Simulation summary

PBE run on Ca2Ir (space group Fm-3m), (111) facet finished: work function φ = 2.57 eV
PBEsol run on K4Li4TeS3 (space group I4mm) finished: low-frequency dielectric constant = 9.2
PBE run on rhodium diselenide (RhSe2) (space group Pa-3), keeping the CoSe2 lattice finished: electronic density of states near the Fermi level (within about 0.4 eV) = 0.653 states/eV per atom
r2SCAN run on K2Na3NpO6 (space group C2/m) finished: enthalpy of formation = -2.20 eV/atom
PBEsol run on rhombohedral barium titanium oxide, pressure: 2.5 GPa finished: dilatation ΔV/V = -1.828 %
PBEsol run on cubic perovskite potassium tantalum oxide, Nb_Ta, 1-in-8 replacement finished: unit cell dimension a = 3.990 Å, average of the 6 shortest interatomic distances from the doping site = 1.993 Å, atomic volume change ΔΩ/Ω0 = -0.031 %
r²SCAN, of the electrons alone run on BaGeSe3 (space group Cmc21) finished: refr. index = 2.579, birefringence = 0.401
r2SCAN run on Na3VSeS3 (space group Cc) finished: calculated minimum vertical gap between the valence and conduction bands = 1.16 eV